Calculated properties

formula; symmetry; system; theory; remark; result
Cr3Ni12Zn; P4/mmm; -; DFT (r2SCAN); -; "resistivity × MFP, worst axis 45.8 ×10⁻¹⁶ Ω m²; degree of transport spin polarisation 9 %"
Hg3CdTe4; P-43m; -; hybrid DFT (HSE06); -; "theoretical minimum direct band gap 0.27 eV; theoretical electronic band gap E_g with SOC included 0.00 eV"
IrI4; C2/m; -; r2SCAN+rVV10; -; "E above hull 55 meV/atom; cohesive energy E_c 2.79 eV atom⁻¹; ρ 5.31 g cm⁻³; SOC-corrected formation energy -0.080 eV atom⁻¹"
WCo3; P-6m2; -; DFT (r2SCAN); -; resistivity × MFP, worst axis 39.0 ×10⁻¹⁶ Ω m²
cubic Nb1 Ni1 O6 Sr2; Fm3̄m; double counting: following, bands: pbesol, kelvin: 1200; PBEsol+DMFT at 1200 K; -; magnetic-ion PDOS normalized to the total DOS at the poorer DMFT gap edge (0 when the gap is absent or determined by a wide band) 0.00 %
orthorhombic Ge2 N2 O1; Cmc2₁; O-on-N antisite, atomic chemical potentials pinned by the products of host decomposition; r2SCAN with HSE06 band edges; -; "defect formation energy of the +1 charge state for E_F at the valence band edge -1.77 eV; defect formation energy of the -1 charge state for E_F at the valence band edge 5.84 eV"
cubic Al16 Rh7 Zr6; Fm3̄m; -; DFT (r2SCAN); -; "electric field gradient V_zz at Zr 9.10 ×10²¹ V/m²; Zr quadrupolar asymmetry parameter η_Q 0.00; magnitude of the Zr quadrupole coupling constant 38.7 MHz; Zr NQR frequency ν_NQR (highest line) 11.6 MHz"
PdAgAu2; P4/mmm; -; DFT (r2SCAN); -; "spectral width of the hyperbolic regime 0.00 eV; average imaginary part of the interband relative permittivity (800–2500 nm) 15"
h-boron nitride; -; complex formed by C at the B position and a N-on-B antisite; hybrid DFT (HSE06); the host may rearrange around N_B(-1); pairing energy for (C_{B}–N_{B})⁻ formed from C_{B}⁰ + N_{B}⁻ (> 0 is attractive) 1.32 eV
BaZrP2O8; P-3m1; -; hybrid DFT (HSE06); -; "a 5.273 Å; lattice parameter c 7.603 Å; ρ 3.795 g cm⁻³; mean distance to the closest neighbouring atom 1.691 Å"
ThPaN3; Pnma; -; DFT (r2SCAN); -; "E above hull 0.0 meV/atom; cohesive energy E_c 7.23 eV atom⁻¹; ρ 10.63 g cm⁻³; SOC-corrected formation energy -1.915 eV atom⁻¹"
LaVO4; P21/c; at 600 K; DFT (r2SCAN); -; "ω at 50% κ_ph accumulation 58 cm^-1; ω at 90% κ_ph accumulation 394 cm^-1"